CaBa [Pmmn] | PET-OMAD-S (machine-learned potential) | unit cell volume (4 atoms): 193.1 Å³
monoclinic copper(II) fluoride | PET-OMATPES (a learned potential that was trained on r²SCAN), at its own relaxed structure and not DFT's | unit cell volume (6 atoms): 68.16 Å³
Au2Pt [P-3m1] | DFT (LDA) | unit cell volume (3 atoms): 48.28 Å³
MgCdO2 [R-3m] | DFT-PBEsol | unit cell volume (hexagonal axes, 12 atoms): 133.8 Å³
tantalum diselenide [R-3m] | optB88-vdW | unit cell volume (hexagonal axes, Z = 3): 210.0 Å³
CaSnGeO5 [P-1] | DFT-HSE06 | unit cell volume: 205.8 Å³ | number of formula units Z: 2
Ta3V7FeAl [P3m1] | SOGGA | unit cell volume (Z = 1): 168.9 Å³
Ni2AgAl4 [R3m] | DFT-HSE06 | unit cell volume (hexagonal axes, 21 atoms): 300.6 Å³ | volume per atom: 14.31 Å³
Rh2BaGe2As4 [P21/c] | DFT-r2SCAN | unit cell volume (Z = 2): 400.5 Å³ | volume per atom: 22.25 Å³
w-aluminum nitride | SCAN | unit cell volume: 41.62 Å³ | number of formula units Z: 2
AlLa2Cu3O6 [C2/m] | DFT-PBEsol | unit cell volume: 353.4 Å³ | number of formula units Z: 2
TiNbO4 [I-4m2] | DFT-PBEsol | unit cell volume (12 atoms): 145.7 Å³ | volume per atom: 12.14 Å³
Ba2InO3F [P4/nmm] | r²SCAN+D3(BJ) | unit cell volume (14 atoms): 240.5 Å³ | volume per atom: 17.18 Å³
GaAl3PSb2As [Pm] | DFT-PBEsol | unit cell volume: 200.7 Å³ | number of atoms in the cell: 8 | volume per atom: 25.09 Å³
Al9NiRu2Mo4 [P4mm] | DFT-r2SCAN | unit cell volume (16 atoms): 231.6 Å³ | volume per atom: 14.48 Å³
CaFeOTe [Cmcm] | DFT-r2SCAN | unit cell volume: 328.0 Å³ | number of atoms in the cell: 16 | volume per atom: 20.50 Å³
Ta3MoSi2C2 [P3m1] | DFT-PBEsol | unit cell volume (Z = 1): 106.2 Å³
lead zirconate [P4mm] | CHGNet 0.3.0 (machine-learned potential) | unit cell volume (Z = 1): 76.60 Å³
Pb2Si4C3Ge3 [P3m1] | DFT-PBEsol | unit cell volume: 219.6 Å³ | number of atoms in the cell: 12
Sn2Si6Ge3C5 [Imm2] | DFT-PBE | unit cell volume (Z = 2): 499.4 Å³
NiHf [P4/nmm] | SOGGA | unit cell volume: 61.81 Å³ | number of atoms in the cell: 4
beta-magnesium silicide | DFT-r2SCAN | unit cell volume (12 atoms): 253.4 Å³
Zn6CuMn [P4/mmm] | r²SCAN+rVV10 | unit cell volume: 106.5 Å³ | number of formula units Z: 1 | volume per atom: 13.32 Å³
ScSi2NbO8 [I-4m2] | MACE-MPA-0 (machine-learned potential) | unit cell volume: 260.1 Å³ | number of atoms in the cell: 24 | volume per atom: 10.84 Å³
β-sodium azide | PET-OMAD-S (machine-learned potential) | unit cell volume (hexagonal axes, Z = 3): 175.8 Å³
Pt12WMo2 [I4/m] | DFT-r2SCAN | unit cell volume (30 atoms): 457.4 Å³ | volume per atom: 15.25 Å³
Mn5Mg4Te3O18 [P-1] | r²SCAN+U | unit cell volume: 700.8 Å³ | number of atoms in the cell: 60
Co2C3N6 [R-3c] | DFT-r2SCAN | unit cell volume (hexagonal axes, 66 atoms): 638.9 Å³
SrYbCN2Cl2 [Cm] | DFT-r2SCAN | unit cell volume: 274.1 Å³ | number of formula units Z: 2
AlInBa2Te5 [Cmc21] | r²SCAN+rVV10 | unit cell volume: 1267 Å³ | number of formula units Z: 4
In2AuLa6 [P-62m] | DFT-PBEsol | unit cell volume (Z = 1): 271.2 Å³ | volume per atom: 30.14 Å³
Cd4Te3S [P-43m] | DFT-PBE | unit cell volume: 272.0 Å³ | number of formula units Z: 1